Ni(NO3)2·4H2O (space group P-1) by r²SCAN+U+rVV10 => bulk modulus divided by modulus of rigidity 2.31, longitudinal sound velocity v_L 4.64 km/s, shear wave velocity 2.43 km/s, Debye velocity 2.72 km/s, Debye temperature 396 K, minimum phonon thermal conductivity 1.3 W/m·K
PaVI6 (space group #162) by r²SCAN+U+rVV10 => size of the I NMR quadrupolar coupling C_Q 333 MHz, position of the highest-frequency peak in the iodine NQR spectrum 90.4 MHz
RbCl (100) [Fm-3m] grown on MgCN2 (01-12) [R-3m] by r²SCAN+rVV10 with HSE06 band edges => VBO (RbCl relative to MgCN2) -1.76 eV, CBO (RbCl relative to MgCN2) -0.490 eV
ZrSe1.5S1.5 (space group P21/m), random alloy by HSE => calculated VBM–CBM gap 1.60 eV